{"formula": "cupric molybdate-III", "xc": "LDA", "remark": "not the ground state", "theoretical band gap [eV]": 0.00}
{"formula": "Cd2Gd2NiPtGe4", "sg": "C222", "xc": "PBEsol+SOC", "theoretical band gap [eV]": 0.00}
{"formula": "FeLuNO", "sg": "P4/mmm, No. 123", "case": "spins up-down-up-down", "xc": "HSE06", "remark": "doubtful", "theoretical band gap [eV]": 1.27}
{"formula": "palladium monosulfide", "sg": "P6_3/mmc, No. 194", "case": "-2% biaxial strain in the (0001) plane", "experimental value": "unstrained PdS (P42/m): band gap 1.6 eV", "xc": "PBEsol", "theoretical band gap [eV]": 0.00}
{"formula": "TeSe2", "sg": "P2_1, No. 4", "xc": "HSE06", "theoretical band gap [eV]": 1.36}
{"formula": "Ni5Pd2Cu", "sg": "P4/mmm", "xc": "PBEsol", "theoretical band gap [eV]": 0.00}
{"formula": "Nb4TiTe2S6", "sg": "P6_3/mmc, No. 194", "xc": "PBEsol", "theoretical band gap [eV]": 0.00}
{"formula": "cesium silicofluoride", "sg": "Fm-3m, No. 225", "xc": "PBEsol", "theoretical band gap [eV]": 7.22}
{"formula": "Ag2CuSn", "sg": "P4/mmm", "case": "on the lattice of Pd2CuSn", "xc": "HSE06", "theoretical band gap [eV]": 0.00}
{"formula": "BaAu2GeSe4", "sg": "I222", "xc": "HSE06", "theoretical band gap [eV]": 1.04}
{"formula": "V4TlO10", "sg": "P-1, No. 2", "xc": "HSE06", "theoretical band gap [eV]": 1.69}
{"formula": "Al3CuCo2", "sg": "P4/mmm, No. 123", "case": "+0.75% biaxial strain in the (100) plane", "xc": "r2SCAN", "theoretical band gap [eV]": 0.00}
{"formula": "C18H12Dy2O14", "sg": "P-1", "xc": "HSE06", "remark": "4f levels left out", "theoretical band gap [eV]": 4.32}
{"formula": "Al2SbAs", "sg": "I-42d, No. 122", "xc": "GW (G0W0@r2SCAN)", "theoretical band gap [eV]": 2.12}
{"formula": "C14H13CuN3OS", "sg": "P-1", "xc": "HSE06", "theoretical band gap [eV]": 2.94}
{"formula": "zircon terbium orthovanadate", "xc": "B3LYP", "remark": "4f levels left out", "theoretical band gap [eV]": 4.79}
{"formula": "NiCe2BaS5", "sg": "I4/mcm, No. 140", "xc": "HSE06", "theoretical band gap [eV]": 2.13}
{"formula": "InAgHfMg", "sg": "P4mm, No. 99", "xc": "r2SCAN", "theoretical band gap [eV]": 0.00}
{"formula": "MgHg2CdTe4", "sg": "I-42m", "xc": "GW (G0W0@r2SCAN)", "theoretical band gap [eV]": 1.29}
{"formula": "L21 InCu2La", "xc": "r2SCAN", "theoretical band gap [eV]": 0.00}
{"formula": "HfZr2N4", "sg": "I-42d", "xc": "HSE06", "theoretical band gap [eV]": 1.64}
{"formula": "ZnMg2O3", "sg": "Pmmm, No. 47", "xc": "r2SCANh", "theoretical band gap [eV]": 4.07}
{"formula": "USrTl2S4", "sg": "P2/m, No. 10", "xc": "HSE06", "theoretical band gap [eV]": 1.98}
{"formula": "Co4Mn9O26", "sg": "C2/c", "xc": "r2SCAN+U+rVV10", "theoretical band gap [eV]": 1.50}
{"formula": "Sn2TlSbO8", "sg": "Cmmm, No. 65", "xc": "HSE06", "theoretical band gap [eV]": 1.73}
{"formula": "InGaAl8As4P6", "sg": "Pm", "case": "+1.5% biaxial strain in the (001) plane", "xc": "evGW@r2SCAN", "theoretical band gap [eV]": 2.15}
{"formula": "Sn2Ba3O7", "sg": "Cmmm, No. 65", "case": "-2.4% biaxial strain in the (100) plane, other dimensions held", "xc": "HSE06", "theoretical band gap [eV]": 3.70}
{"formula": "ZrSrSi2O7", "sg": "C2, No. 5", "case": "+1% biaxial strain in the (001) plane", "xc": "HSEsol", "theoretical band gap [eV]": 6.35}
{"formula": "ScTe", "sg": "P-6m2", "xc": "HSE06", "theoretical band gap [eV]": 0.00}
{"formula": "Zn3CdS2Se2", "sg": "Amm2, No. 38", "xc": "DD-r2SCANH+SOC", "theoretical band gap [eV]": 2.68}
{"formula": "As2TeS2", "sg": "R-3m, No. 166", "xc": "HSE06", "theoretical band gap [eV]": 1.01}
{"formula": "Ba2BiTaS6", "sg": "C2/m", "xc": "HSE06", "theoretical band gap [eV]": 1.52}